Simulation summary

At the r²SCAN level, In4AlSb4As [R3m, rhombohedral] shows a conventional cell volume (hexagonal axes) of 980.5 Å³ and a number of atoms in the cell of 30.
According to PBEsol, Au3Ag2In [P-6m2, hexagonal] has a volume of the unit cell of 106.3 Å³ and a number of formula units Z of 1.
According to r²SCAN, K4Ge2SiTe6 [P1, triclinic] has a unit cell volume (Z = 1) of 461.2 Å³.
According to r2SCAN+D3(BJ), ZrTeSe4 [C2/m, monoclinic] has a unit cell volume (12 atoms) of 321.6 Å³.
According to PBEsol, ZrTa3Ga2 [Fmm2, orthorhombic] has a conventional cell volume of 414.9 Å³ and a number of atoms in the cell of 24.
According to PBEsol, PbZn7O8 [P3m1, trigonal] has a volume of the conventional unit cell of 203.3 Å³ and a number of atoms in the cell of 16.
According to r2SCAN+D3(BJ), CuCdSnO3 [P4mm] has a unit cell volume (12 atoms) of 156.0 Å³.
According to r²SCAN, Zr6Nb2O17 [C2] has a unit-cell volume of 1080 Å³, a number of formula units Z of 4 and a volume per atom of 10.80 Å³.
At the EAM (force field) level, FeCo2Ni [P2/m, monoclinic] shows a cell volume V of 44.62 Å³, a number of atoms in the cell of 4 and a volume per atom of 11.15 Å³.
At the PBE level, HfAlC2 [R-3m] shows a cell volume (hexagonal axes, Z = 3) of 135.9 Å³ and a volume per atom of 11.33 Å³.
At the r²SCAN level, Zn6Ga10Ge9N26 [P3, trigonal] shows a cell volume V of 587.5 Å³, a number of atoms in the cell of 51 and a volume per atom of 11.52 Å³.
At the PET-OMat-S (machine-learned potential) level, RbN2 [I4/mmm, tetragonal] shows a unit cell volume of 138.1 Å³ and a number of formula units Z of 2.
At the PET-OMat-S (machine-learned potential) level, RhPtCu4 [P4/mmm, tetragonal] shows a volume of the unit cell (6 atoms) of 77.50 Å³.
According to PET-OMat-S (machine-learned potential), Rh2CdHg3 [Cmmm, orthorhombic] has a unit cell volume (12 atoms) of 224.7 Å³.
At the PBE level, V8Al2C3N3 [P3m1, trigonal] shows a conventional cell volume of 167.8 Å³ and a number of formula units Z of 1.
At the PBEsol level, Na3In2CoO6 [C2/m] shows a volume of the unit cell (Z = 2) of 274.7 Å³.
According to HSE06+D3, BaScO2F [P4/mmm, tetragonal] has a unit-cell volume of 70.00 Å³ and a number of formula units Z of 1.
According to r²SCAN, HfZr3B4 [Cm, monoclinic] has a volume of the unit cell of 214.4 Å³ and a number of formula units Z of 2.
According to PET-MAD-S 1.6 (machine-learned potential), Ag2ClI [P3m1, trigonal] has a cell volume of 124.2 Å³, a number of formula units Z of 1 and a volume per atom of 31.05 Å³.
At the PET-OMat-S (machine-learned potential) level, CsCl-type RuSi [Pm-3m] shows a cell volume V (Z = 1) of 25.31 Å³ and a volume per atom of 12.65 Å³.
According to PBE, UB2C [R-3m, rhombohedral] has a volume of the unit cell (hexagonal axes, 36 atoms) of 396.0 Å³ and a volume per atom of 11.00 Å³.
At the PBE level, MnOsB4 [P-6m2, hexagonal] shows a unit-cell volume (Z = 1) of 50.40 Å³ and a volume per atom of 8.400 Å³.
According to optB86b-vdW, pyrite-type ruthenium disulfide has a cell volume of 178.7 Å³ and a number of formula units Z of 4.
At the r²SCAN level, MnFeZn2 [I4/mmm, tetragonal] shows a unit cell volume of 104.8 Å³ and a number of formula units Z of 2.
According to PBEsol, TlTaF6 [R-3m, rhombohedral] has a unit cell volume (hexagonal axes) of 408.3 Å³ and a number of formula units Z of 3.
At the r²SCAN level, Cs4AsI [R-3m] shows a volume of the conventional unit cell (hexagonal axes) of 1063 Å³, a number of atoms in the cell of 18 and a volume per atom of 59.06 Å³.
According to r²SCAN, TaWB2 [Pmc21, orthorhombic] has a volume of the conventional unit cell (Z = 2) of 86.16 Å³.
According to HSE06, SrCaRu2Si2 [P4mm, tetragonal] has a unit cell volume of 130.4 Å³, a number of formula units Z of 1 and a volume per atom of 21.73 Å³.
At the PBEsol level, Au4NBr [P-43m, cubic] shows a cell volume V of 132.3 Å³, a number of atoms in the cell of 6 and a volume per atom of 22.05 Å³.
At the PBEsol level, CsLiCl2 [P4/nmm, tetragonal] shows a unit cell volume of 219.8 Å³ and a number of formula units Z of 2.
At the r2SCAN+rVV10 level, CaInSnH [P3m1, trigonal] shows a unit cell volume of 90.52 Å³ and a number of formula units Z of 1.
At the r²SCAN level, RuCu5Zn6 [Immm] shows a conventional cell volume of 303.6 Å³, a number of formula units Z of 2 and a volume per atom of 12.65 Å³.